Simulation summary

PBEsol predicts that intermetallic LaRuIn4 (Pmma, no. 51) has a unit cell volume (Z = 2) of 274.6 Å³. PET-OMat-S (machine-learned potential) gives titanium cobalt ruthenium germanide (Ti2CoRuGe2) (Pmc21, no. 26) a unit cell volume (12 atoms) of 175.8 Å³. PBEsol predicts that In2AlGaN3As (Cm) has a unit cell volume (16 atoms) of 250.4 Å³. r²SCAN+rVV10 predicts that bismuth oxytelluride (Bi2O2Te) (I4/mmm, no. 139) has a unit cell volume (Z = 2) of 200.3 Å³. HSE06 predicts that Lu2MgS4 thiospinel has a unit cell volume of 1324 Å³ and a number of atoms in the cell of 56. PBEsol gives AlB2-type ZrB2 (P6/mmm) a unit cell volume (3 atoms) of 30.21 Å³. r2SCAN predicts that Ag2ZnGa2S5 (Cm) has a unit cell volume of 421.3 Å³ and a number of formula units Z of 2. SevenNet-l3i5 (machine-learned potential) predicts that barium titanium sulfide (BaTiS3) (Amm2, no. 38) has a unit cell volume of 227.4 Å³, a number of formula units Z of 2 and a volume per atom of 22.74 Å³. PBEsol gives titanium zinc nitride (Ti3ZnN) (P63/mmc, no. 194) a unit cell volume (Z = 2) of 133.5 Å³. GFN1-xTB (tight binding) predicts that Sn2Si5Ge (Pm, no. 6) has a unit cell volume (8 atoms) of 195.8 Å³. r2SCAN predicts that ZnCd (Fd-3m) has a unit cell volume of 296.9 Å³ and a number of formula units Z of 8. LDA gives LaAgOSe (P3m1, no. 156) a unit cell volume (4 atoms) of 89.01 Å³. PBEsol predicts that hafnium niobium carbide (HfNb2C) (P63/mmc, no. 194) has a unit cell volume of 126.1 Å³ and a number of formula units Z of 2. r2SCAN gives cristobalite-type boron arsenate a unit cell volume of 137.0 Å³ and a number of formula units Z of 2. r²SCAN+rVV10 predicts that rhodium germanide (Rh4Ge5) (P-4c2, no. 116) has a unit cell volume of 570.2 Å³ and a number of atoms in the cell of 36. HSE06+D3 gives TmPt2 (Fd-3m) a unit cell volume of 417.1 Å³ and a number of formula units Z of 8. r2SCAN gives YGeBi (Cmcm, no. 63) a unit cell volume of 307.9 Å³ and a number of formula units Z of 4. PBEsol gives calcium manganese vanadium oxide (Ca2MnVO6) (P4/mmm, no. 123) a unit cell volume of 104.5 Å³ and a number of formula units Z of 1. LDA gives zinc blende magnesium telluride a unit cell volume of 257.6 Å³ and a number of atoms in the cell of 8. r²SCAN+U predicts that sodium nickel tantalum oxide (Na4NiTaO6) (C2, no. 5) has a unit cell volume of 268.1 Å³ and a number of atoms in the cell of 24. r2SCAN predicts that Ca3Al2Si3O12 (Ia-3d) has a unit cell volume of 1662 Å³ and a number of formula units Z of 8. r²SCANh gives chalcopyrite ZnGeP2 (I-42d) a unit cell volume (16 atoms) of 317.4 Å³. PET-MAD-S 1.6+D3(BJ) (machine-learned potential) predicts that kawazulite (Bi2Te2Se) has a unit cell volume (hexagonal axes, Z = 3) of 488.9 Å³. HISS gives intermetallic MgPt2In (Pmm2, no. 25) a unit cell volume of 66.16 Å³, a number of formula units Z of 1 and a volume per atom of 16.54 Å³. rev-vdW-DF2 gives Bi2Te2S (P-3m1) a unit cell volume of 161.4 Å³ and a number of formula units Z of 1. SevenNet-l3i5 (machine-learned potential) predicts that PbSnSeTe (R3m, no. 160) has a unit cell volume (hexagonal axes) of 376.1 Å³ and a number of formula units Z of 3. PET-MAD-S 1.6 (machine-learned potential) gives diamond cubic tin a unit cell volume (8 atoms) of 285.0 Å³. r2SCAN gives intermetallic Ti2MoSn (Fm-3m, no. 225) a unit cell volume of 272.2 Å³ and a number of atoms in the cell of 16. PBE+D3 gives potassium tin telluride (K2SnTe3) (Cmce, no. 64) a unit cell volume of 1761 Å³ and a number of formula units Z of 8. PBE predicts that intermetallic Pd3Cd3Al2 (Pmm2, no. 25) has a unit cell volume (Z = 1) of 138.1 Å³. r2SCAN gives Ba2SnPbO6 (Fm-3m) a unit cell volume (Z = 4) of 597.1 Å³ and a volume per atom of 14.93 Å³. r2SCAN predicts that cuprous oxide (Cu2O) (Pn-3m, no. 224) has a unit cell volume of 77.67 Å³, a number of formula units Z of 2 and a volume per atom of 12.94 Å³.